Sr8Bi4H2O [I4/mmm]; r2SCAN+rVV10; mean Bader basin volume V_Bader of Sr: 20.9 Å³; mean Bader basin volume V_Bader of Bi: 58.5 Å³; mean Bader basin volume V_Bader of O: 17.6 Å³; mean Bader basin volume V_Bader of H: 11.8 Å³
Ti2CrCoPt2Al2 [F222]; DFT (PBEsol); ΔH_f: -0.7 eV/atom
Y3ScO6 [Ia-3], interstitial O; r2SCAN with HSE06 band edges; zero-phonon line energy E_ZPL for capture of an electron by the defect with charge 0: 3.39 eV
Ba4CoTi2O10 [Cmce]; r2SCAN+U; electron effective mass m*: 22.00 m₀